Compound & Symmetry & Theory & Result \\
\hline
CoPtTe$_4$ & P2/m & r²SCAN+rVV10 & plasma frequency ω$_p$ 3.94 eV; RMS Fermi velocity 7.16 ×10⁵ m/s; figure of merit ρ$_{0λ}$ 24.1 ×10⁻¹⁶ Ω m²; minimum plasma energy ħω_p 3.10 eV; max. plasma freq. 4.36 eV; ρλ product along the best axis 19.8 ×10⁻¹⁶ Ω m² \\
PdAu$_2$Al$_2$ & Cmc2$_1$ & r²SCAN & plasma frequency ω$_p$ 5.68 eV; RMS Fermi velocity 8.20 ×10⁵ m/s; figure of merit ρ$_{0λ}$ 13.5 ×10⁻¹⁶ Ω m²; minimum plasma energy ħω_p 4.35 eV; max. plasma freq. 6.40 eV; ρλ product along the best axis 11.5 ×10⁻¹⁶ Ω m² \\
Ni$_2$Rh$_2$GeSi & P4mm & r²SCAN & plasma frequency ω$_p$ 3.81 eV; RMS Fermi velocity 3.13 ×10⁵ m/s; figure of merit ρ$_{0λ}$ 11.2 ×10⁻¹⁶ Ω m²; minimum plasma energy ħω_p 3.65 eV; max. plasma freq. 3.89 eV; ρλ product along the best axis 11.1 ×10⁻¹⁶ Ω m² \\
Mg$_3$Zn$_4$Ga$_4$ & Immm & r²SCAN & plasma frequency ω$_p$ 7.04 eV; RMS Fermi velocity 11.6 ×10⁵ m/s; figure of merit ρ$_{0λ}$ 12.4 ×10⁻¹⁶ Ω m²; minimum plasma energy ħω_p 4.29 eV; max. plasma freq. 9.30 eV; ρλ product along the best axis 8.26 ×10⁻¹⁶ Ω m² \\
CaZn$_2$ & Fd-3m & r²SCAN & plasma frequency ω$_p$ 5.97 eV; RMS Fermi velocity 7.42 ×10⁵ m/s; figure of merit ρ$_{0λ}$ 11.1 ×10⁻¹⁶ Ω m² \\
La$_4$AuSn$_8$ & Pmm2 & r²SCAN & plasma frequency ω$_p$ 3.25 eV; RMS Fermi velocity 5.74 ×10⁵ m/s; figure of merit ρ$_{0λ}$ 30.0 ×10⁻¹⁶ Ω m²; minimum plasma energy ħω_p 1.16 eV; max. plasma freq. 4.18 eV; ρλ product along the best axis 18.5 ×10⁻¹⁶ Ω m² \\
Na$_3$Hg$_2$ & P4$_2$/mnm & r²SCAN & plasma frequency ω$_p$ 3.93 eV; RMS Fermi velocity 6.51 ×10⁵ m/s; figure of merit ρ$_{0λ}$ 22.0 ×10⁻¹⁶ Ω m²; minimum plasma energy ħω_p 3.26 eV; max. plasma freq. 5.00 eV; ρλ product along the best axis 14.2 ×10⁻¹⁶ Ω m² \\
Tc$_2$H & P-3m1 & r²SCAN & plasma frequency ω$_p$ 6.43 eV; RMS Fermi velocity 5.53 ×10⁵ m/s; figure of merit ρ$_{0λ}$ 6.83 ×10⁻¹⁶ Ω m²; minimum plasma energy ħω_p 6.31 eV; max. plasma freq. 6.66 eV; ρλ product along the best axis 6.00 ×10⁻¹⁶ Ω m² \\
TiPd$_2$Bi & P4/mmm & r²SCAN & plasma frequency ω$_p$ 4.84 eV; RMS Fermi velocity 5.43 ×10⁵ m/s; figure of merit ρ$_{0λ}$ 13.2 ×10⁻¹⁶ Ω m²; minimum plasma energy ħω_p 3.84 eV; max. plasma freq. 5.27 eV; ρλ product along the best axis 12.3 ×10⁻¹⁶ Ω m² \\
AgSb2S4 & C2/c & r²SCAN & plasma frequency ω$_p$ 1.22 eV; RMS Fermi velocity 1.96 ×10⁵ m/s; figure of merit ρ$_{0λ}$ 73.9 ×10⁻¹⁶ Ω m²; minimum plasma energy ħω_p 0.94 eV; max. plasma freq. 1.44 eV; ρλ product along the best axis 57.0 ×10⁻¹⁶ Ω m² \\
LaRuIn$_4$ & Pmma & r²SCAN & plasma frequency ω$_p$ 3.23 eV; RMS Fermi velocity 5.02 ×10⁵ m/s; figure of merit ρ$_{0λ}$ 25.1 ×10⁻¹⁶ Ω m²; minimum plasma energy ħω_p 2.83 eV; max. plasma freq. 3.77 eV; ρλ product along the best axis 18.2 ×10⁻¹⁶ Ω m² \\
Cu2PdAsSe4 & I-4 & r²SCAN & plasma frequency ω$_p$ 2.93 eV; RMS Fermi velocity 3.51 ×10⁵ m/s; figure of merit ρ$_{0λ}$ 22.2 ×10⁻¹⁶ Ω m²; minimum plasma energy ħω_p 2.88 eV; max. plasma freq. 3.03 eV; ρλ product along the best axis 21.3 ×10⁻¹⁶ Ω m² \\